r2SCAN+rVV10 run on Y2Ga3Ge (Pmm2) finished: unit cell volume = 121.9 Å³, number of formula units Z = 1, volume per atom = 20.32 Å³
r2SCAN run on Ca-Mg-Au-Ga compound CaMgAu2Ga2 (P-3m1) finished: cell volume V (Z = 1) = 120.3 Å³, volume per atom = 20.05 Å³
RPBE run on cubic Laves phase ytterbium dialuminide finished: unit cell volume = 505.0 Å³, number of atoms in the cell = 24
HSE06 run on Sc-Hf-Pd compound Sc2HfPd (P4/mmm) finished: unit cell volume = 82.62 Å³, number of formula units Z = 1
PBE run on scotlandite (lead sulfite) finished: unit cell volume (10 atoms) = 154.3 Å³
GFN1-xTB (tight binding) run on indium gallium aluminum arsenide (InGaAl3As5) (Imm2) finished: cell volume = 458.1 Å³, number of formula units Z = 2, volume per atom = 22.90 Å³
r2SCAN+U run on MnAlO3 (P-1) finished: volume of the unit cell (10 atoms) = 94.20 Å³
PET-OMat-S (machine-learned potential) run on Cr-Fe-Pt compound CrFePt2 (Pmmm) finished: volume of the unit cell (Z = 1) = 53.52 Å³